First-principles data

r²SCAN predicts that monoclinic Al3Nb2Sc4C3 (C2/c, monoclinic) has a density of states at the Fermi level of 0.49 per eV per atom. r²SCAN gives Pd2BiSb (Pbcm) a density of states at the Fermi level of 0.43 per eV per atom. r²SCAN predicts that hexagonal MoSc2B6 (P6/mmm, hexagonal) has a density of states at the Fermi level of 0.13 per eV per atom. r²SCAN+rVV10 gives Ca6P2N (P21/c) a density of states at the Fermi level of 0.040 per eV per atom.